Crystal & Space group & Functional & Remark & Result \\
\hline
Mg17IrZn11 & Cm, No. 8 & r2SCAN & - & unit-cell volume (Z = 2) 1041 Å³ \\
AgSb2F12 & P-1 & vdW-DF2 & - & unit-cell volume 224.8 Å³; number of formula units Z 1 \\
RbBaHgBr5 & C2/c, No. 15 & r²SCAN+rVV10 & - & unit-cell volume 1298 Å³; number of atoms in the cell 32; volume per atom 40.55 Å³ \\
AcCoO3 & Pm-3m, No. 221 & r²SCAN+U & - & unit-cell volume 60.40 Å³; number of atoms in the cell 5; volume per atom 12.08 Å³ \\
Zn2GaAsS2 & Cmc2_1, No. 36 & r2SCAN & - & unit-cell volume (Z = 4) 496.6 Å³ \\
Ti4Cr4CN7 & Amm2, No. 38 & MACE-MPA-0 (machine-learned potential) & - & unit-cell volume 284.3 Å³; number of formula units Z 2 \\
Mg2PtSi & P6_3/mmc, No. 194 & PET-OMat-S (machine-learned potential) & - & unit-cell volume (Z = 2) 137.4 Å³; volume per atom 17.18 Å³ \\
Cs2TlBiCl6 & Fm-3m, No. 225 & AM05 & - & unit-cell volume 1506 Å³; number of formula units Z 4; volume per atom 37.65 Å³ \\
CaYMg4 & F-43m & r2SCAN & - & unit-cell volume 647.0 Å³; number of formula units Z 4 \\
Ge3Sn2SiN8 & R-3m & PBE & - & unit-cell volume (hexagonal axes) 463.4 Å³; number of atoms in the cell 42 \\
ordered InSb0.6As0.4 & C2, No. 5 & r²SCAN+SOC & - & unit-cell volume 647.5 Å³; number of atoms in the cell 20 \\
Na2HgBi & Cmcm & HSE06 & - & unit-cell volume (16 atoms) 463.3 Å³ \\
Cd3(BO3)2 & R-3c & r²SCAN+rVV10 & - & unit-cell volume (hexagonal axes, 66 atoms) 734.6 Å³; volume per atom 11.13 Å³ \\
NiAl3O6 & R3, No. 146 & r²SCAN+U & - & unit-cell volume (hexagonal axes, 60 atoms) 519.6 Å³; volume per atom 8.660 Å³ \\
VMo4Si3 & I4/mcm, No. 140 & r2SCAN & - & unit-cell volume (32 atoms) 444.2 Å³; volume per atom 13.88 Å³ \\
Sc3Pd2Al3Ga & P-6, No. 174 & HSE06 & - & unit-cell volume 159.8 Å³; number of atoms in the cell 9 \\
In5As3Sb2 & I-4m2, No. 119 & LDA & - & unit-cell volume 600.0 Å³; number of formula units Z 2 \\
ammonium chloride phase III & - & PBE0 & - & unit-cell volume 57.60 Å³; number of atoms in the cell 6 \\
LaZnAsN & P6_3mc, No. 186 & r2SCAN & - & unit-cell volume 163.5 Å³; number of atoms in the cell 8 \\
TiSiC2 & P3m1, No. 156 & LDA & - & unit-cell volume (Z = 1) 45.12 Å³ \\
rock-salt tin monotelluride & - & PBEsol & - & unit-cell volume 248.8 Å³; number of atoms in the cell 8 \\
UFe6Ge6 & P6/mmm, No. 191 & HSE06 & doubtful & unit-cell volume 193.7 Å³; number of formula units Z 1 \\
HfZrCo2Zn2 & Pm, No. 6 & PET-OMat-S (machine-learned potential) & - & unit-cell volume 91.68 Å³; number of formula units Z 1 \\
KBrF2 & P6_3/mmc, No. 194 & PBEsol & - & unit-cell volume 190.6 Å³; number of atoms in the cell 8 \\
SrAlBi2 & P4/mmm & HSE06 & - & unit-cell volume (Z = 1) 117.3 Å³ \\
VMnGa2 & F-43m, No. 216 & LDA & - & unit-cell volume 196.2 Å³; number of formula units Z 4; volume per atom 12.26 Å³ \\
MgZn5O6 & P31m, No. 157 & r2SCAN & - & unit-cell volume (12 atoms) 141.7 Å³ \\
YRu2Cd3 & P6/mmm, No. 191 & r2SCAN & - & unit-cell volume (Z = 1) 119.3 Å³; volume per atom 19.89 Å³ \\
KBiMnO4 & Pna2_1, No. 33 & PBE+U & - & unit-cell volume (28 atoms) 523.3 Å³ \\
TaW3 & Cmcm, No. 63 & EAM (force field) & - & unit-cell volume (Z = 4) 260.8 Å³; volume per atom 16.30 Å³ \\
Ca2PdO4 & Fd-3m, No. 227 & PBEsol & - & unit-cell volume (Z = 8) 785.6 Å³ \\
TiNbCu2 & P4/mmm, No. 123 & PBEsol & - & unit-cell volume (Z = 1) 56.13 Å³ \\